First-principles data

Calculations on Hf3Te2 (space group I4/mmm) (+3% uniaxial strain along [100]) with rVV10 yield a wavenumber of the lowest-lying optical phonon at the Brillouin zone centre (negative if imaginary) of 56.45 cm⁻¹. With PBEsol, we obtain for B<sub>4</sub>N<sub>2</sub>AsP (space group No. 6) a wavenumber of the lowest-lying optical phonon at the Brillouin zone centre (negative if imaginary) of 158.8 cm⁻¹. With HSE06, we obtain for 8H-ZnS (space group P63mc) (-2.4% biaxial strain in the (10-10) plane) a wavenumber of the lowest-lying optical phonon at the Brillouin zone centre (negative if imaginary) of 32.35 cm⁻¹. Calculations on VCa<sub>3</sub>O<sub>4</sub> (space group No. 13) with r2SCAN yield a wavenumber of the lowest-lying optical phonon at the Brillouin zone centre (negative if imaginary) of 176.9 cm⁻¹. With PBEsol, we obtain for GaAlB2N4 (space group R3m) (at 6 GPa) a wavenumber of the lowest-lying optical phonon at the Brillouin zone centre (negative if imaginary) of 116.8 cm⁻¹, a lattice thermal conductivity (κ<sub>xx</sub> + κ<sub>yy</sub> + κ<sub>zz</sub>)/3 at 300 K of 42.72 W/(m K), a basal-plane (⊥ c) lattice thermal conductivity at T = 300 K of 52.35 W/(m K) and an isotopically pure lattice thermal conductivity κ<sub>pure</sub> at 300 K, averaged over x, y and z of 44.77 W/(m K). With r2SCAN+D3(BJ), we obtain for SiSSe (space group Ima2) (at 6 GPa) a wavenumber of the lowest-lying optical phonon at the Brillouin zone centre (negative if imaginary) of 114.9 cm⁻¹. With SevenNet-0+D3(BJ) (machine-learned potential), we obtain for PtSnTiS<sub>6</sub> (space group No. 146) (under biaxial strain of +2.4% in the (0001) plane, other dimensions fixed) (remark: doubtful: it relaxed to a cell whose proportions differ from the given one's by over 8%) a wavenumber of the lowest-lying optical phonon at the Brillouin zone centre (negative if imaginary) of 56.24 cm⁻¹. Calculations on HgGa4P4Se (space group R3m) (-0.75% biaxial strain in the (0001) plane) with PET-MAD-S 1.6 (machine-learned potential) yield a wavenumber of the lowest-lying optical phonon at the Brillouin zone centre (negative if imaginary) of 23.82 cm⁻¹. With HISS, we obtain for Ga<sub>3</sub>Sc<sub>2</sub>La (space group No. 123) a wavenumber of the lowest-lying optical phonon at the Brillouin zone centre (negative if imaginary) of 78.58 cm⁻¹. Calculations on Tl<sub>3</sub>TeCl (space group No. 12) with rVV10 yield a wavenumber of the lowest-lying optical phonon at the Brillouin zone centre (negative if imaginary) of 14.60 cm⁻¹. Calculations on Cd2SnSiAs4 (space group I-42m) with r2SCAN yield a wavenumber of the lowest-lying optical phonon at the Brillouin zone centre (negative if imaginary) of 49.37 cm⁻¹, a lattice thermal conductivity (κ<sub>xx</sub> + κ<sub>yy</sub> + κ<sub>zz</sub>)/3 at 300 K of 6.521 W/(m K), a basal-plane (⊥ c) lattice thermal conductivity at T = 300 K of 7.250 W/(m K), a lattice thermal conductivity in the c direction at 300 K of 5.062 W/(m K) and an isotopically pure lattice thermal conductivity κ<sub>pure</sub> at 300 K, averaged over x, y and z of 6.653 W/(m K). With r2SCAN, we obtain for SnAg<sub>5</sub> (space group No. 189) a wavenumber of the lowest-lying optical phonon at the Brillouin zone centre (negative if imaginary) of 61.31 cm⁻¹. Calculations on GaIn<sub>2</sub>Mg<sub>3</sub>Sr<sub>3</sub> (space group No. 189) with HSE06 yield a wavenumber of the lowest-lying optical phonon at the Brillouin zone centre (negative if imaginary) of 62.07 cm⁻¹. Calculations on ScV3N4 (space group Cmmm) with PBEsol yield a wavenumber of the lowest-lying optical phonon at the Brillouin zone centre (negative if imaginary) of -132.2 cm⁻¹. Calculations on SnCaTe<sub>2</sub> (space group No. 123) with PET-OMat-S (machine-learned potential) yield a wavenumber of the lowest-lying optical phonon at the Brillouin zone centre (negative if imaginary) of -29.26 cm⁻¹. With HSE06, we obtain for SnAg<sub>2</sub>Au (space group No. 123) a wavenumber of the lowest-lying optical phonon at the Brillouin zone centre (negative if imaginary) of 62.04 cm⁻¹. Calculations on CoIrNb (space group No. 194) (under an applied pressure of 8 GPa) with PBEsol yield a wavenumber of the lowest-lying optical phonon at the Brillouin zone centre (negative if imaginary) of 116.4 cm⁻¹. With MACE-MPA-0 (machine-learned potential), we obtain for Sc2MnNi2Sn (space group P-3m1) (on the lattice of Sc2MnRu2Sn) a wavenumber of the lowest-lying optical phonon at the Brillouin zone centre (negative if imaginary) of 85.28 cm⁻¹. With PET-MAD-S 1.6 (machine-learned potential), we obtain for Mg4LaY (space group F-43m) (-4.5% biaxial strain in the (110) plane) a wavenumber of the lowest-lying optical phonon at the Brillouin zone centre (negative if imaginary) of 84.33 cm⁻¹. With PBEsol, we obtain for LiTiPtTl (space group F-43m) a wavenumber of the lowest-lying optical phonon at the Brillouin zone centre (negative if imaginary) of 140.2 cm⁻¹, an average high-frequency dielectric constant of 23.00, a zero-frequency electronic refractive index (directional average) of 4.795 and an optical birefringence (extraordinary minus ordinary) of 0.000. With PET-OMat-S (machine-learned potential), we obtain for AlGaN<sub>2</sub> (space group No. 123) a wavenumber of the lowest-lying optical phonon at the Brillouin zone centre (negative if imaginary) of 220.3 cm⁻¹. Calculations on GaFe<sub>5</sub>Ge<sub>2</sub> (space group No. 139) with PBEsol yield a wavenumber of the lowest-lying optical phonon at the Brillouin zone centre (negative if imaginary) of 133.8 cm⁻¹. Calculations on TiS<sub>2</sub> (titanium disulphide) (space group No. 136) with CHGNet 0.3.0 (machine-learned potential) yield a wavenumber of the lowest-lying optical phonon at the Brillouin zone centre (negative if imaginary) of -156.3 cm⁻¹. Calculations on La3In2 (space group Immm) (-3.6% biaxial strain in the (010) plane) with HSE06 yield a wavenumber of the lowest-lying optical phonon at the Brillouin zone centre (negative if imaginary) of -33.53 cm⁻¹. With r2SCAN, we obtain for Rb<sub>3</sub>CsSe<sub>2</sub> (space group No. 115) (keeping the CsRb<sub>3</sub>S<sub>2</sub> lattice) a wavenumber of the lowest-lying optical phonon at the Brillouin zone centre (negative if imaginary) of 49.83 cm⁻¹. With PBEsol, we obtain for CoNi2Cd (space group P4/mmm) a wavenumber of the lowest-lying optical phonon at the Brillouin zone centre (negative if imaginary) of 109.7 cm⁻¹. Calculations on Cl (elemental chlorine) (space group No. 64) (under an applied pressure of 1.5 GPa) with PET-OMat-S+D3(BJ) (machine-learned potential) yield a wavenumber of the lowest-lying optical phonon at the Brillouin zone centre (negative if imaginary) of 49.54 cm⁻¹. With r2SCAN, we obtain for AlGa<sub>2</sub>InO<sub>6</sub> (space group No. 148) (-0.75% (0001) biaxial strain) a wavenumber of the lowest-lying optical phonon at the Brillouin zone centre (negative if imaginary) of 115.3 cm⁻¹, an average high-frequency dielectric constant of 3.689, a zero-frequency electronic refractive index (directional average) of 1.921 and an optical birefringence (extraordinary minus ordinary) of -0.147. With r2SCAN, we obtain for KC<sub>2</sub>S<sub>2</sub> (space group No. 139) a wavenumber of the lowest-lying optical phonon at the Brillouin zone centre (negative if imaginary) of 57.19 cm⁻¹, an average high-frequency dielectric constant of 3.502, a zero-frequency electronic refractive index (directional average) of 1.871 and an optical birefringence (extraordinary minus ordinary) of -0.472. Calculations on ZnLaSi<sub>2</sub> (space group No. 11) with SevenNet-0 (machine-learned potential) yield a wavenumber of the lowest-lying optical phonon at the Brillouin zone centre (negative if imaginary) of -41.64 cm⁻¹. Calculations on V<sub>2</sub>Zr<sub>2</sub>CN<sub>3</sub> (space group No. 65) with PET-OMat-S (machine-learned potential) yield a wavenumber of the lowest-lying optical phonon at the Brillouin zone centre (negative if imaginary) of 150.9 cm⁻¹. Calculations on SnHfS<sub>2</sub> (space group No. 166) with PBEsol yield a wavenumber of the lowest-lying optical phonon at the Brillouin zone centre (negative if imaginary) of 29.76 cm⁻¹.